Computed values

Calculations on Nb2Ni2Sn (Cmmm) with r²SCAN yield an ε_1 at 633 nm of 6.2 and an imaginary permittivity ε″ at 633 nm of 27. With r²SCAN, we obtain for ScIrSn2 (Cmcm) an ε_1 at 633 nm of 1.2 and an imaginary permittivity ε″ at 633 nm of 25. Calculations on SrNi12B6 (R-3m) with r²SCAN yield an ε_1 at 633 nm of -6.0 and an imaginary permittivity ε″ at 633 nm of 19. Calculations on CaIr2GaAs (P4/nmm) with r²SCAN yield an ε_1 at 633 nm of 0.32 and an imaginary permittivity ε″ at 633 nm of 15. With r²SCAN, we obtain for Nb2VRu5 (Pbam) an ε_1 at 633 nm of 19 and an imaginary permittivity ε″ at 633 nm of 38. With r²SCAN, we obtain for Ca2Rh2Tl3 (C2/m) an ε_1 at 633 nm of -2.2 and an imaginary permittivity ε″ at 633 nm of 19. Calculations on Sc4Ir7Si6 (Im-3m) with r²SCAN yield an ε_1 at 633 nm of 23 and an imaginary permittivity ε″ at 633 nm of 12. Calculations on MgAgSb (Pnma) with r²SCAN yield an ε_1 at 633 nm of 25 and an imaginary permittivity ε″ at 633 nm of 22. Calculations on SrAgIn3 (I4mm) with r²SCAN yield an ε_1 at 633 nm of -5.6 and an imaginary permittivity ε″ at 633 nm of 17. With r2SCAN+rVV10, we obtain for La4GeSeS2 (P2/m) an ε_1 at 633 nm of 2.5 and an imaginary permittivity ε″ at 633 nm of 6.7. With r²SCAN, we obtain for Ti2MoRh (P4/mmm) an ε_1 at 633 nm of -3.3 and an imaginary permittivity ε″ at 633 nm of 39. Calculations on Ta2Nb3B6 (Cmmm) with r²SCAN yield an ε_1 at 633 nm of -0.74 and an imaginary permittivity ε″ at 633 nm of 20.